{"formula": "Ga2WZr6", "sg": "P-62m", "xc": "DFT (r2SCAN)", "abs. cross section per particle volume (small sphere in water, 400–700 nm) [μm²/μm³]": 15, "abs. cross section per particle volume (small sphere in water, 700–1350 nm) [μm²/μm³]": 4.8}
{"formula": "PtNiLa2", "sg": "Amm2", "xc": "DFT (r2SCAN)", "abs. cross section per particle volume (small sphere in water, 400–700 nm) [μm²/μm³]": 18, "abs. cross section per particle volume (small sphere in water, 700–1350 nm) [μm²/μm³]": 6.5}
{"formula": "Ti4InGeC2", "sg": "P-6m2", "xc": "DFT (r2SCAN)", "abs. cross section per particle volume (small sphere in water, 400–700 nm) [μm²/μm³]": 14, "abs. cross section per particle volume (small sphere in water, 700–1350 nm) [μm²/μm³]": 5.1}
{"formula": "InZnIr", "sg": "Pmmm", "xc": "DFT (r2SCAN)", "abs. cross section per particle volume (small sphere in water, 400–700 nm) [μm²/μm³]": 32, "abs. cross section per particle volume (small sphere in water, 700–1350 nm) [μm²/μm³]": 8.2}
{"formula": "YbBe2H6", "sg": "P-1", "xc": "DFT (r2SCAN)", "abs. cross section per particle volume (small sphere in water, 400–700 nm) [μm²/μm³]": 6.4, "abs. cross section per particle volume (small sphere in water, 700–1350 nm) [μm²/μm³]": 6.2}
{"formula": "CdLu3N", "sg": "Pm-3m", "xc": "DFT (r2SCAN)", "abs. cross section per particle volume (small sphere in water, 400–700 nm) [μm²/μm³]": 13, "abs. cross section per particle volume (small sphere in water, 700–1350 nm) [μm²/μm³]": 4.4}
{"formula": "Ta2PdSe2S4", "sg": "C2/m", "xc": "r²SCAN+rVV10", "abs. cross section per particle volume (small sphere in water, 400–700 nm) [μm²/μm³]": 7.7, "abs. cross section per particle volume (small sphere in water, 700–1350 nm) [μm²/μm³]": 4.4}
{"formula": "YNi4Ge2", "sg": "P42/mnm", "xc": "DFT (r2SCAN)", "abs. cross section per particle volume (small sphere in water, 400–700 nm) [μm²/μm³]": 22, "abs. cross section per particle volume (small sphere in water, 700–1350 nm) [μm²/μm³]": 5.0}
{"formula": "ZnAu3Cu", "sg": "C2/c", "xc": "DFT (r2SCAN)", "abs. cross section per particle volume (small sphere in water, 400–700 nm) [μm²/μm³]": 29, "abs. cross section per particle volume (small sphere in water, 700–1350 nm) [μm²/μm³]": 1.0}
{"formula": "Al3Ga2Zn2", "sg": "P-1", "xc": "DFT (r2SCAN)", "abs. cross section per particle volume (small sphere in water, 400–700 nm) [μm²/μm³]": 4.9, "abs. cross section per particle volume (small sphere in water, 700–1350 nm) [μm²/μm³]": 1.4}
{"formula": "Cs2Se2Cl", "sg": "C2/m", "xc": "r²SCAN+rVV10", "abs. cross section per particle volume (small sphere in water, 400–700 nm) [μm²/μm³]": 12, "abs. cross section per particle volume (small sphere in water, 700–1350 nm) [μm²/μm³]": 7.7}
{"formula": "cubic SRO", "sg": "Pm-3m", "xc": "DFT (r2SCAN)", "abs. cross section per particle volume (small sphere in water, 400–700 nm) [μm²/μm³]": 5.8, "abs. cross section per particle volume (small sphere in water, 700–1350 nm) [μm²/μm³]": 32}